Q: What does DFT-r2SCAN give for MgAl6SiC4O4 (F-43m)?
A: The cell volume is 711.0 Å³ and the number of formula units Z is 4.

Task: estimate the DFT-r2SCAN result for Eu$_{2}$InC (Cmcm).
Answer: conventional cell volume 387.0 Å³ and number of atoms in the cell 16

Q: What does SevenNet-0 (machine-learned potential) give for Ni$_{6}$Ag$_{2}$SnPb$_{11}$ (Pm)?
A: The unit cell volume (Z = 1) is 463.8 Å³.

Q: What does DFT-PBEsol give for CsLiSi$_{2}$Te$_{3}$ (R3)?
A: The volume of the unit cell (hexagonal axes, Z = 3) is 713.2 Å³.

Q: What does DFT-r2SCAN give for CoAl$_{3}$ (Cmcm)?
A: The volume of the unit cell (16 atoms) is 214.2 Å³.

Task: estimate the PET-OMat-S (machine-learned potential) result for TaRuNiAl (F-43m).
Answer: unit cell volume 228.3 Å³ and number of atoms in the cell 16

Task: estimate the DFT-r2SCAN result for Sc$_{2}$GaGe (P2$_{1}$/m).
Answer: volume of the conventional unit cell (8 atoms) 155.6 Å³

Q: What does DFT-r2SCAN give for NbGe$_{6}$ (Cmcm)?
A: The unit cell volume (Z = 20) is 2799 Å³ and the volume per atom is 19.99 Å³.